At the GGA-PBE level, Sr2HfRuO6 (C2/m) shows a unit cell volume (Z = 2) of 262.8 Å³. At the PET-MAD-S 1.6 (machine-learned potential) level, W2NbGeSi5 (I4mm, tetragonal) shows a cell volume (Z = 2) of 251.2 Å³. At the r2SCAN+rVV10 level, Mg4TeSe3 (R-3m, rhombohedral) shows a unit cell volume (hexagonal axes) of 519.1 Å³, a number of formula units Z of 3 and a volume per atom of 21.63 Å³. According to r2SCAN+U+rVV10, Cs3AgMn2Br8 (P-3m1, trigonal) has a volume of the conventional unit cell (Z = 1) of 504.4 Å³ and a volume per atom of 36.03 Å³. At the GGA-PBE level, In3AlO6 (R3, rhombohedral) shows a volume of the conventional unit cell (hexagonal axes, 30 atoms) of 359.1 Å³ and a volume per atom of 11.97 Å³. According to rev-vdW-DF2, Y2Zr4CN2 (P-3m1, trigonal) has a volume of the conventional unit cell (Z = 1) of 159.9 Å³ and a volume per atom of 17.77 Å³. According to optB86b-vdW, SiTe (R3m) has a volume of the conventional unit cell (hexagonal axes, 6 atoms) of 150.4 Å³ and a volume per atom of 25.07 Å³. According to rev-vdW-DF2, ZrNiBi (Cmcm, orthorhombic) has a cell volume V of 261.9 Å³, a number of formula units Z of 4 and a volume per atom of 21.83 Å³. According to GGA-PBEsol, Ca6As2PI3 (C2/m) has a unit cell volume of 707.4 Å³ and a number of atoms in the cell of 24. According to r2SCAN+U, VSbO2 (C2/m, monoclinic) has a volume of the conventional unit cell of 110.7 Å³ and a number of atoms in the cell of 8. According to r2SCAN+rVV10, Ti2VTe4 (C2/m) has a cell volume V (14 atoms) of 342.9 Å³. According to HSE, MgLi2SiS2Se2 (C2, monoclinic) has a cell volume (16 atoms) of 344.9 Å³. According to r²SCAN, CaNbIr2Al (F222, orthorhombic) has a unit cell volume (20 atoms) of 385.3 Å³. According to HSE, SbPO4 (Cmcm, orthorhombic) has a unit cell volume (24 atoms) of 340.3 Å³. According to BLYP+D3(BJ), Se (Cmcm, orthorhombic) (remark: doubtful: it relaxed to a cell whose proportions differ from the given one's by over 8%) has a unit cell volume (8 atoms) of 227.8 Å³. According to TM, Cd4N2BrI (R-3m, rhombohedral) has a unit cell volume (hexagonal axes) of 467.5 Å³ and a number of formula units Z of 3. According to rev-vdW-DF2, WMo3S8 (Pmm2, orthorhombic) has a volume of the conventional unit cell of 214.6 Å³ and a number of formula units Z of 1. At the GGA-PBEsol level, TiCoGe (Pnma) shows a volume of the unit cell of 160.8 Å³ and a number of atoms in the cell of 12. At the HSE06+D3 level, InB31N32 (Imm2) shows a cell volume of 1157 Å³ and a number of formula units Z of 2. At the r²SCAN level, LiEuCu2P2 (P-3m1, trigonal) shows a cell volume of 93.84 Å³ and a number of formula units Z of 1. According to GGA-PBEsol, WMoN2 (P-3m1, trigonal) has a unit cell volume (4 atoms) of 39.55 Å³ and a volume per atom of 9.888 Å³. At the MACE-MPA-0 (machine-learned potential) level, Co2Te3 (R-3) shows a cell volume V (hexagonal axes) of 628.4 Å³ and a number of atoms in the cell of 30. At the HSE06+D3 level, HgCd4S5 (R3m, rhombohedral) shows a unit-cell volume (hexagonal axes) of 737.4 Å³ and a number of formula units Z of 3. At the PBE0 level, cubanite (CuFe2S3) (Pnma) shows a unit-cell volume (24 atoms) of 462.5 Å³.